Simulation summary

Formula & Symmetry & Theory & Imaginary part of the dielectric constant due to interband transitions at 0.5 eV & Imaginary part of the dielectric constant due to interband transitions at 0.75 eV & Imaginary part of the dielectric constant due to interband transitions at 1 eV & Imaginary part of the dielectric constant due to interband transitions at 1.25 eV & Imaginary part of the dielectric constant due to interband transitions at 1.5 eV & Imaginary part of the dielectric constant due to interband transitions at 2 eV \\
\hline
Bi2 Sb1 Zr3 & Cmcm & r2SCAN+rVV10 & 31 & 28 & 28 & 25 & 26 & 21 \\